First-principles data

| compound | symmetry | functional | unit-cell volume (3 atoms) [Å³] |
|---|---|---|---|
| BaSi2 | P6/mmm | rev-vdW-DF2 | 75.68 |